First-principles data

With r²SCAN, we obtain for Sr₃Pd₄In₇ (C2/m) an average volume of strontium atoms by Bader partitioning of 19.2 Å³, an average volume of palladium atoms by Bader partitioning of 25.6 Å³ and an average volume of indium atoms by Bader partitioning of 24.6 Å³.
With r2SCAN+U+rVV10, we obtain for KPb₂MnBr₈ (P2/m) an average volume of potassium atoms by Bader partitioning of 20.9 Å³, an average volume of lead atoms by Bader partitioning of 24.8 Å³, an average volume of manganese atoms by Bader partitioning of 11.7 Å³ and an average volume of bromine atoms by Bader partitioning of 38.9 Å³.
With r2SCAN+rVV10, we obtain for PuIBr (C2/m) an average volume of plutonium atoms by Bader partitioning of 23.9 Å³, an average volume of iodine atoms by Bader partitioning of 44.5 Å³ and an average volume of bromine atoms by Bader partitioning of 35.6 Å³.
With r²SCAN, we obtain for La₂Co₃CuGe₄ (P-4m2) an average volume of lanthanum atoms by Bader partitioning of 21.1 Å³, an average volume of cobalt atoms by Bader partitioning of 14.2 Å³, an average volume of copper atoms by Bader partitioning of 14.3 Å³ and an average volume of germanium atoms by Bader partitioning of 19.2 Å³.
Calculations on Fr2Hg3Po2 (C2/m) with r2SCAN+rVV10 yield an average volume of francium atoms by Bader partitioning of 42.7 Å³, an average volume of mercury atoms by Bader partitioning of 33.7 Å³ and an average volume of polonium atoms by Bader partitioning of 52.0 Å³.
Calculations on Zr₄AsTe₅ (C2/m) with r2SCAN+rVV10 yield an average volume of zirconium atoms by Bader partitioning of 15.2 Å³, an average volume of arsenic atoms by Bader partitioning of 26.7 Å³ and an average volume of tellurium atoms by Bader partitioning of 37.0 Å³.
With r²SCAN, we obtain for Ba₃CuGa₄ (Pmmn) an average volume of barium atoms by Bader partitioning of 30.7 Å³, an average volume of copper atoms by Bader partitioning of 19.6 Å³ and an average volume of gallium atoms by Bader partitioning of 30.2 Å³.
Calculations on Cs6H5I (C2/m) with r2SCAN+rVV10 yield an average volume of cesium atoms by Bader partitioning of 43.2 Å³, an average volume of hydrogen atoms by Bader partitioning of 22.4 Å³ and an average volume of iodine atoms by Bader partitioning of 58.7 Å³.
With r2SCAN+rVV10, we obtain for C₃₀H₄₀N₂O₂S₄ (P-1) an average volume of carbon atoms by Bader partitioning of 9.1 Å³, an average volume of hydrogen atoms by Bader partitioning of 6.7 Å³, an average volume of oxygen atoms by Bader partitioning of 17.8 Å³, an average volume of nitrogen atoms by Bader partitioning of 10.8 Å³ and an average volume of sulfur atoms by Bader partitioning of 24.3 Å³.
With r²SCAN, we obtain for Sc2AgZn (Fm-3m) an average volume of scandium atoms by Bader partitioning of 12.2 Å³, an average volume of silver atoms by Bader partitioning of 28.1 Å³ and an average volume of zinc atoms by Bader partitioning of 24.6 Å³.
Calculations on Sr₂ZrRh₄Sb₃ (P-4m2) with r²SCAN yield an average volume of strontium atoms by Bader partitioning of 18.4 Å³, an average volume of zirconium atoms by Bader partitioning of 16.2 Å³, an average volume of rhodium atoms by Bader partitioning of 23.0 Å³ and an average volume of antimony atoms by Bader partitioning of 24.5 Å³.
Calculations on Y₃Co₂Pt (P4/mmm) with r²SCAN yield an average volume of yttrium atoms by Bader partitioning of 15.4 Å³, an average volume of platinum atoms by Bader partitioning of 27.6 Å³ and an average volume of cobalt atoms by Bader partitioning of 23.4 Å³.